{"formula": "spinel ZnCr2S4", "sg": "Fd-3m, cubic", "xc": "SCAN", "stiffness matrix element C33 [GPa]": 148, "stiffness matrix element C44 [GPa]": 57.4, "stiffness matrix element C66 [GPa]": 57.4}
{"formula": "TiNbCu6", "sg": "P4/mmm, tetragonal", "xc": "DFT-PBEsol", "stiffness matrix element C33 [GPa]": 195.6, "stiffness matrix element C44 [GPa]": 102.9, "Poisson's ratio (Hill)": 0.364, "polycrystalline longitudinal sound velocity [km/s]": 5.309, "transverse wave speed c_T in a polycrystalline solid [km/s]": 2.455, "Debye temperature (elastic) [K]": 353.1}
{"formula": "VTi2SiC4", "sg": "P3m1, trigonal", "xc": "DFT-PBEsol", "stiffness matrix element C33 [GPa]": 254.8, "stiffness matrix element C44 [GPa]": 48.78, "Poisson's ratio (Hill)": 0.355, "polycrystalline longitudinal sound velocity [km/s]": 8.317, "transverse wave speed c_T in a polycrystalline solid [km/s]": 3.945, "Debye temperature (elastic) [K]": 581.3}
{"formula": "Ga3AlP2Sb2", "sg": "P3m1", "xc": "DFT-PBEsol", "stiffness matrix element C33 [GPa]": 144.3, "stiffness matrix element C44 [GPa]": 28.75, "Poisson's ratio (Hill)": 0.265, "theoretical Vickers hardness (H_v, empirical model) [GPa]": 5.286, "polycrystalline longitudinal sound velocity [km/s]": 4.866, "transverse wave speed c_T in a polycrystalline solid [km/s]": 2.751}